| crystal | symmetry | theory | remark | result |
|---|---|---|---|---|
| TiVB2 | P4/mmm | r2SCAN | - | volume of the unit cell (4 atoms) 42.33 Å³ |
| WC-type vanadium monocarbide | - | HISS | - | volume of the unit cell (2 atoms) 17.97 Å³ |
| HfGeSi | F222 | r2SCAN | - | volume of the unit cell 402.6 Å³; number of atoms in the cell 24 |
| Pb3Sn3Se4S2 | P1 | LDA | - | volume of the unit cell (12 atoms) 322.5 Å³; volume per atom 26.88 Å³ |
| Mn2GeTaSe6 | P21/m | r2SCAN+rVV10 | - | volume of the unit cell (40 atoms) 871.6 Å³ |
| CaFeZnAs2 | P4/nmm | r2SCAN | - | volume of the unit cell 195.3 Å³; number of atoms in the cell 10 |
| CdS (cadmium(II) sulfide) | Cmc21 | PET-OMat-S (machine-learned potential) | - | volume of the unit cell (Z = 4) 209.4 Å³ |
| Sr2TiGeO6 | Fm-3m | PBEsol | - | volume of the unit cell 454.4 Å³; number of atoms in the cell 40; volume per atom 11.36 Å³ |
| CeV2 | P6/mmm | LDA | - | volume of the unit cell 52.56 Å³; number of formula units Z 1 |
| Cd2SeTe | Amm2 | MS2 | - | volume of the unit cell 213.7 Å³; number of atoms in the cell 8 |
| PdPt5Sn2 | I4/mmm | SevenNet-0 (machine-learned potential) | - | volume of the unit cell (16 atoms) 267.6 Å³ |
| Ba2LaTaO6 | C2/m | PW91 | - | volume of the unit cell 330.6 Å³; number of formula units Z 2 |
| CdZn2Ga2O6 | R3m | PBE | - | volume of the unit cell (hexagonal axes) 402.3 Å³; number of formula units Z 3; volume per atom 12.19 Å³ |
| TlLaSe2 | P63/mmc | r2SCAN | - | volume of the unit cell 259.7 Å³; number of formula units Z 2 |
| Pd6SeS | Amm2 | PBEsol | - | volume of the unit cell (16 atoms) 248.9 Å³ |
| cubic perovskite cesium calcium chloride | Pm-3m | RPBE | - | volume of the unit cell (Z = 1) 175.8 Å³ |
| CuPt7 | Fm-3m | PET-OMat-S (machine-learned potential) | - | volume of the unit cell (32 atoms) 485.6 Å³ |
| Rb2TlPO4 | I-42m | HSEsol | - | volume of the unit cell 305.6 Å³; number of formula units Z 2 |
| Y2Cu2Ge | Cmmm | r2SCAN | - | volume of the unit cell 196.2 Å³; number of atoms in the cell 10 |
| rhombohedral indium sesquioxide | - | r2SCAN | - | volume of the unit cell (hexagonal axes) 382.5 Å³; number of formula units Z 6 |
| CdTe (cadmium telluride) | - | PBEsol | - | volume of the unit cell (Z = 4) 273.7 Å³ |
| BiAs (bismuth arsenide) | R3m | PBE | - | volume of the unit cell (hexagonal axes) 173.0 Å³; number of formula units Z 3 |
| FeRh2Ni | P-6m2 | PET-OMat-S (machine-learned potential) | - | volume of the unit cell (Z = 1) 50.12 Å³ |
| Cu2GaTe3 | Cc | r2SCAN | - | volume of the unit cell (Z = 4) 634.6 Å³; volume per atom 26.44 Å³ |
| Y5Pd2 | C2/c | r2SCAN | - | volume of the unit cell (Z = 4) 771.1 Å³ |
| GeSn4SiN8 | Pm | PBEsol | - | volume of the unit cell 206.4 Å³; number of formula units Z 1 |
| MnPt3Ni4 | P4/mmm | PET-OMat-S (machine-learned potential) | not the ground state | volume of the unit cell (8 atoms) 104.2 Å³ |
| Tl2(PF6)Cl | R-3m | r2SCAN | - | volume of the unit cell (hexagonal axes, 60 atoms) 1121 Å³ |
| Li2ZnTe2 | Fdd2 | r2SCAN+rVV10 | - | volume of the unit cell (Z = 8) 992.8 Å³; volume per atom 24.82 Å³ |
| PdAu5Ag4 | Cmmm | r2SCAN | - | volume of the unit cell 341.9 Å³; number of atoms in the cell 20 |
| Ti5Ge | Cmmm | PBEsol | - | volume of the unit cell (Z = 2) 191.1 Å³ |
| LiNi2Tl | P63/mmc | PBEsol | - | volume of the unit cell 113.1 Å³; number of atoms in the cell 8 |